formula, symmetry, system, method, remark, result
CdZnTeSe, Cc, "(010) surface plane, terminated by ZnSe over CdTe, from the bulk band edges", hybrid DFT (HSE06), -, surface ionisation energy 5.90 eV
famatinite Cu3SbS4, I-42m, (112) surface, r²SCAN+rVV10, -, surface energy σ 0.48 J m-2
LaCuSe2, P21/c, "point defect Cu_i, under the most favorable growth conditions for the defect", r²SCAN with HSE06 band edges, -, "E_f(q = +1, EF = E_VBM) -0.10 eV; E_f(q = -1, EF = E_VBM) 3.11 eV"
LaAl3, Cmcm, -, DFT (r2SCAN), -, lanthanum 5d density of states at the Fermi energy per eV per lanthanum atom 0.29; lanthanum 4f density of states at the Fermi energy per eV per lanthanum atom 0.060; aluminum 3p density of states at the Fermi energy per eV per aluminum atom 0.13
RhCu8Zn6, R-3, -, DFT (r2SCAN), -, Rh 4d electron count per atom (filled states) 8.8; normalized first moment of the occupied Rh 4d projected density of states about EF -2.46 eV; Cu 3d electron count per atom (filled states) 9.8; normalized first moment of the occupied Cu 3d projected density of states about EF -3.01 eV; Zn 3d electron count per atom (filled states) 10; normalized first moment of the occupied Zn 3d projected density of states about EF -7.48 eV
AuAlSe2, P42/m, -, DFT (LDA), -, lowest ω_opt(Γ) (< 0 if imaginary) 38.90 cm^-1
Y2PdAl, P4/mmm, -, DFT (r2SCAN), -, product of resistivity and electron mean free path along the least favourable axis 21.2 ×10⁻¹⁶ Ω m²
La6ZnAl3, P21/m, -, DFT (r2SCAN), -, average Bader volume of La 27.4 Å³; average Bader volume of Zn 29.6 Å³; average Bader volume of Al 31.2 Å³
AuCu2Mg, I-4m2, -, EAM (force field), without LO-TO splitting, maximum zone-center phonon frequency (no LO-TO splitting) 335 cm^-1
trigonal Cs3Bi2Br9, -, "point defect V_Br, 6i site at (0.16, 0.84, 0.66), under the growth conditions most favorable for the defect", r²SCAN+rVV10 with HSE06 band edges, -, "E_f(q = +1, EF = E_VBM) -0.80 eV; E_f(q = 0, EF = E_VBM) 1.06 eV; E_f(q = -1, EF = E_VBM) 3.86 eV"
Ti3LiAl2, Cmmm, constrained to the Ti3ZnAl2 lattice, HSE12s, -, density of states within about 0.2 eV of the Fermi energy 0.706 states/eV per atom
CeCl2F2, Cmmm, -, r²SCAN+rVV10, -, ΔE_hull 76 meV per atom; cohesive energy of the solid 4.84 eV/atom; ρ_calc 4.16 g/cm³
a-ZnO-Al2O3-In2O3-HfO2 (molar ratio 60.1:19.6:11.1:9.2), -, -, r²SCAN with HSE06's shift, a learned potential made the glass, refractive index at 633 nm 1.906
MgPb2SnSe4, C2/m, -, DFT (r2SCAN), -, mean atomic volume 26.8 Å3/atom
La3ZnGaSe7, P63, La on Ga's site, r²SCAN+rVV10 with HSE06 band edges, -, zero-phonon transition energy for hole capture by the q = -2 defect 1.81 eV; reorganization energy for hole capture by the q = -2 defect 0.46 eV; avg. phonon energy (h⁺ capture at q = -2) 21 meV; lower limit on the Huang–Rhys factor for hole capture by a center of charge -2 21.8; classical activation energy for non-radiative capture of a hole by the defect with charge -2 0.97 eV; emission peak energy for radiative hole capture in charge state -2 1.34 eV
Rb2AlBr5, I4mm, -, r²SCAN+rVV10, -, energy offset between the first and second valence bands 0.17 eV
ScCo2Sn, Fm-3m, pressure: 20 GPa, DFT (PBEsol), -, lowest ω_opt(Γ) (< 0 if imaginary) 228.8 cm^-1
Zr2Pt2GaSb, I-42d, at 300 K, DFT (r2SCAN), -, lattice thermal conductivity (κl) along [100] 12 W/(m·K); lattice thermal conductivity along the b axis 12 W/(m·K); lattice thermal conductivity along [001] 12 W/(m·K)
a-Al2O3-SiO2-TiO2 (molar ratio 42.9:31.4:25.7), -, -, r²SCAN+rVV10, a learned potential made the glass; this method failed its lab check; its conductivities tend to be low, 600 K thermal conductivity by the Allen-Feldman (AF) method 1.45 W/(m·K)
SnSb2Se5, P1, -, r²SCAN and r²SCAN+rVV10, signs depend on the cell's orientation, electro-optic coefficient r31 1.16 pm/V; electro-optic coefficient r13 1.09 pm/V; electro-optic coefficient r12 -0.84 pm/V; electro-optic coefficient r62 -0.77 pm/V; electro-optic coefficient r61 0.21 pm/V; electro-optic coefficient r22 0.02 pm/V
AcURu2, R-3m, -, DFT (r2SCAN), -, DOS at EF with SOC 0.88 per eV per atom
CuAlTeO6, P42nm, -, DFT (r2SCAN), -, mean Cu spin magnetic moment including the spin polarization it induces 1.9 μ_B
LuSeCl, Pmmn, -, HSE06+D3, doubtful, electron effective mass 1.79 m₀
Ba2AgAu2, P4/mbm, -, DFT (r2SCAN), -, interband ε2 at 0.5 eV 42; interband ε2 at 0.75 eV 27; interband ε2 at 1 eV 24; interband ε2 at 1.25 eV 18; interband ε2 at 1.5 eV 20; interband ε2 at 2 eV 13
Be8Ge8BiAs3P12, C2, -, r²SCANh, -, net spin moment 0.00 μB per atom
Ta7NbC8, P2/m, "point defect Si_C (site 4 of 4), 1-in-16 replacement", SG4, doubtful: it includes the strain energy of another functional's geometry, substitution energy 3.53 eV
Fe3C-type Pt3Si, -, free carriers (electrons), r²SCAN with spin–orbit coupling, "The undoped crystal's own electrons and holes change the coefficient by 10 μV/K or more up to 10²¹ per cm³ at 300 K, up to 10²¹ at 600 K and up to 10²¹ at 900 K, and the second set's often at heavier doping and lower temperature too. Those values, of which some even have their sign reversed, hang on the overlap, and on giving electrons and holes the same relaxation time", peak relaxation-time-normalized power factor at 300 K 1.4 ×10¹⁰ W/(m K² s); peak relaxation-time-normalized power factor at 600 K 1.9 ×10¹⁰ W/(m K² s); peak relaxation-time-normalized power factor at 900 K 2.0 ×10¹⁰ W/(m K² s)
scheelite-type ScVO4, I41/a, -, DFT (r2SCAN), -, in-plane (ab) electron effective mass 2.8 m₀; electron effective mass me* along the c direction 26 m₀
CaWS4, I41/a, -, mBJ, -, electron effective mass 1.08 m₀
BiUSe4, C2/m, -, r²SCAN+rVV10, -, "m*_DOS,h 4.6 m₀; effective valence band density of states (300 K) 2.5e+20 cm^-3; energy separation to the next valence band of the same spin 0.00 eV"
SrPt3Al2, P6/mmm, "(0001) surface plane, terminated by a half layer of SrAl2 over 3 Pt", DFT (r2SCAN), -, outward relaxation of surface Sr atoms relative to the slab center -0.34 angstrom; outward relaxation of surface Al atoms relative to the slab center -0.14 angstrom
Sr3Al2MoO9, P-3m1, free carriers (electrons), r²SCAN with spin–orbit coupling, -, peak relaxation-time-normalized power factor at 300 K 32 ×10¹⁰ W/(m K² s); peak relaxation-time-normalized power factor at 600 K 51 ×10¹⁰ W/(m K² s); peak relaxation-time-normalized power factor at 900 K 57 ×10¹⁰ W/(m K² s)